Simulation summary

Compound, Space group, System, Method, Result, measured
La-Y-Bi compound La₃YBi₄, Cmmm, strained +2.25% in shear between [100] and [001], r²SCAN, lowest ω_opt(Γ) (< 0 if imaginary) 47.35 1/cm, -
ordered Sr₀.₅Ca₁.₅Pb₃Ga, R3m, lattice fixed to that of SrCa₃Mg₆Ga₂, PET-OMat-S (machine-learned potential), lowest ω_opt(Γ) (< 0 if imaginary) -52.13 1/cm, -
Li₂HgBr₂I₂, P1, -, HSE03+SOC, lowest ω_opt(Γ) (< 0 if imaginary) 33.89 1/cm, -
GeSiO4, C2221, -, r²SCAN, lowest ω_opt(Γ) (< 0 if imaginary) 64.66 1/cm, -
GeAs4STe6, P-3m1, -, r2SCAN+rVV10, lowest ω_opt(Γ) (< 0 if imaginary) -47.02 1/cm, -
Hf-In-Ga compound HfIn₂Ga, I4̄m2, -, PET-OMat-S (machine-learned potential), lowest ω_opt(Γ) (< 0 if imaginary) 62.60 1/cm, -
Co3IrGeSi3, R3, -, PET-OMat-S (machine-learned potential), lowest ω_opt(Γ) (< 0 if imaginary) 106.5 1/cm, -
Ti-Au compound TiAu₄, I4/m, (110) in-plane biaxial strain of +1.6%, PBEsol, lowest ω_opt(Γ) (< 0 if imaginary) 70.75 1/cm, -
Fe-Ni compound FeNi₄, Immm, (100) in-plane biaxial strain of -1.5%, EAM (force field), lowest ω_opt(Γ) (< 0 if imaginary) 127.3 1/cm, -
Nb-Pt-Cu compound NbPtCu₄, F4̄3m, (110) in-plane biaxial strain of +0.8%, MACE-MPA-0 (machine-learned potential), lowest ω_opt(Γ) (< 0 if imaginary) 83.25 1/cm, -
LuRuZn4, F-43m, -, PET-OMAD-S (machine-learned potential), lowest ω_opt(Γ) (< 0 if imaginary) 82.06 1/cm, -
H₄NI phase III, -, -, rVV10, lowest ω_opt(Γ) (< 0 if imaginary) 53.56 1/cm, -
Cs₂TlInCl₄ (cesium thallium indium chloride), P2/m, lattice fixed to that of Cs₂TlInBr₄, HSE06, lowest ω_opt(Γ) (< 0 if imaginary) -44.95 1/cm, -
Mo2CrMn, Fm-3m, -, PBEsol, lowest ω_opt(Γ) (< 0 if imaginary) 141.6 1/cm, -
Cu2InAlS4, I-42m, -1.5% uniaxial strain along [001], r²SCAN, lowest ω_opt(Γ) (< 0 if imaginary) 72.81 1/cm, -
Pb2BiNbO6, P4/mmm, -, r²SCAN, lowest ω_opt(Γ) (< 0 if imaginary) -233.6 1/cm, -
La₂PdAgGe₂ (lanthanum palladium silver germanide), P6̄m2, -, SevenNet-l3i5 (machine-learned potential), lowest ω_opt(Γ) (< 0 if imaginary) -34.19 1/cm, -
Pb₃ZnSTe₃, R3m, -, PBEsol, lowest ω_opt(Γ) (< 0 if imaginary) 33.72 1/cm, -
Si₅C, P3m1, -, HSE06, lowest ω_opt(Γ) (< 0 if imaginary) 108.2 1/cm, -
Y₂SiTe, P4/mmm, -, r²SCAN, lowest ω_opt(Γ) (< 0 if imaginary) 69.17 1/cm, -
Ba2Pd6GaAs, R-3m, -, HSE06, lowest ω_opt(Γ) (< 0 if imaginary) 50.21 1/cm, -
ordered Cu₂HgSi₀.₅Ge₀.₅S₄, Pm, "+1% uniaxial deformation along [100], cell otherwise fixed", HSE06, lowest ω_opt(Γ) (< 0 if imaginary) 36.91 1/cm, -
KCaAs (potassium calcium arsenide), P4/nmm, -, PET-OMAD-S (machine-learned potential), lowest ω_opt(Γ) (< 0 if imaginary) 47.24 1/cm, -
RbAlSiO₄, I4̄, -, PBEsol, lowest ω_opt(Γ) (< 0 if imaginary) 37.08 1/cm; ε∞ (isotropic average) 2.406; n∞ (orientational average) 1.551; signed birefringence (nε − nω) -0.002, RbAlSiO4 (isometric): refractive index = 1.531 (at 589 nm)